Computed values

FeCu4 (R-3m) / optB88-vdW (remark: other calculations of this phase find no net moment) / net magnetic moment 2.55 μB/formula unit
CsKAs (R-3m) / r2SCAN meta-GGA / net magnetic moment 0.00 μB/formula unit